Computed values

compound	symmetry	theory	remark	result
orthorhombic WMoCSi	Pmm2, No. 25	DFT-r2SCAN	-	cell volume (Z = 1) 51.49 Å³; volume per atom 12.87 Å³
orthorhombic Ga$_{3}$Al$_{3}$NAs$_{5}$	Pmm2, No. 25	PET-OMAD-S (machine-learned potential)	-	cell volume 246.1 Å³; number of formula units Z 1
Ge2S2SeTe	P3m1	vdW-DF3-opt1	-	cell volume 131.7 Å³; number of atoms in the cell 6
tetragonal SnGeS$_{4}$	I-4, No. 82	DFT-r2SCAN	-	cell volume 316.6 Å³; number of formula units Z 2
rock-salt cadmium telluride	Fm-3m, No. 225	MACE-MPA-0 (machine-learned potential)	-	cell volume 231.9 Å³; number of atoms in the cell 8
orthorhombic In$_{3}$AlP$_{3}$As	Aem2, No. 39	DFT-PBEsol	-	cell volume 789.0 Å³; number of formula units Z 4
triclinic LaLu$_{3}$S$_{8}$	P1, No. 1	MACE-MPA-0 (machine-learned potential)	-	cell volume 275.7 Å³; number of atoms in the cell 12
cubic MgAl$_{2}$Se$_{4}$	Fd-3m, No. 227	r2SCAN+rVV10	-	cell volume (Z = 8) 1234 Å³
Rb2ScSbSe4	P2/m	SevenNet-0 (machine-learned potential)	-	cell volume (Z = 1) 242.0 Å³
α-aluminum arsenate	-	DFT-r2SCAN	-	cell volume 247.9 Å³; number of atoms in the cell 18
InBN2	P-3m1	rVV10	-	cell volume 111.0 Å³; number of formula units Z 2; volume per atom 13.88 Å³
SnCl3	R-3	HSE06+D3	-	cell volume (hexagonal axes) 897.3 Å³; number of formula units Z 6; volume per atom 37.39 Å³
orthorhombic Hf$_{2}$TiMoSi$_{4}$	Pmmm, No. 47	DFT-PBE	-	cell volume (8 atoms) 128.3 Å³; volume per atom 16.04 Å³
tetragonal Ca$_{2}$Ni$_{3}$RhSn$_{4}$	P-4m2, No. 115	DFT-r2SCAN	-	cell volume 199.8 Å³; number of formula units Z 1
orthorhombic ordered ZnSe$_{0.25}$Te$_{0.75}$	Amm2, No. 38	PET-OMAD-S (machine-learned potential)	-	cell volume 425.2 Å³; number of atoms in the cell 16
cinnabar-type mercury telluride	-	DFT (LDA)	-	cell volume (6 atoms) 173.1 Å³
CeCuOS	P4/nmm	MACE-MPA-0 (machine-learned potential)	-	cell volume 131.1 Å³; number of atoms in the cell 8; volume per atom 16.39 Å³
Cs2AgAs	Cmcm	PBEsol+D3(BJ)	-	cell volume (Z = 4) 521.0 Å³; volume per atom 32.56 Å³
hexagonal MgIn$_{2}$HfO$_{6}$	P-6m2, No. 187	DFT-PBE	-	cell volume (10 atoms) 131.2 Å³; volume per atom 13.12 Å³
Hf2TiCN2	Imm2	DFT-PBEsol	-	cell volume (Z = 2) 133.1 Å³
TaCu6Al5	Cmmm	DFT-HSE06	-	cell volume (24 atoms) 329.0 Å³
triclinic Zn$_{3}$Cd$_{3}$S$_{4}$Se$_{2}$	P1, No. 1	DFT-r2SCAN	-	cell volume 281.4 Å³; number of formula units Z 1
hexagonal ordered Ga$_{0.5}$Al$_{0.5}$Te	P-6m2, No. 187	DFT (LDA)	-	cell volume (8 atoms) 232.8 Å³
orthorhombic PdZn$_{5}$	Amm2, No. 38	DFT-r2SCAN	-	cell volume 168.9 Å³; number of atoms in the cell 12
tetragonal MgPd$_{3}$	I4/mmm, No. 139	DFT-r2SCAN	-	cell volume 121.9 Å³; number of atoms in the cell 8; volume per atom 15.24 Å³
cubic niobium (Nb)	Im-3m, No. 229	vdW-DF-cx	-	cell volume 35.24 Å³; number of atoms in the cell 2
rhombohedral Nb$_{6}$Mn$_{7}$	R-3m, No. 166	DFT-PBEsol	-	cell volume (hexagonal axes) 533.1 Å³; number of formula units Z 3; volume per atom 13.67 Å³
monoclinic Mg$_{3}$Zn$_{3}$S$_{2}$Te$_{3}$Se	Cm, No. 8	DFT-PBEsol	-	cell volume 622.9 Å³; number of formula units Z 2; volume per atom 25.95 Å³
monoclinic Na$_{3}$NdBi$_{2}$S$_{6}$	C2/m, No. 12	DFT-r2SCAN	-	cell volume 578.2 Å³; number of atoms in the cell 24; volume per atom 24.09 Å³
tetragonal La$_{2}$RhIn$_{8}$	P4/mmm, No. 123	DFT-r2SCAN	-	cell volume (Z = 1) 277.8 Å³; volume per atom 25.26 Å³
triclinic magnesium metavanadate (MgV$_{2}$O$_{6}$)	P-1, No. 2	DFT-r2SCAN	-	cell volume 302.1 Å³; number of atoms in the cell 27
monoclinic tellurium dioxide (TeO$_{2}$)	C2, No. 5	DFT-r2SCAN	doubtful: it relaxed to a cell whose proportions differ from the given one's by over 8%	cell volume (Z = 4) 188.2 Å³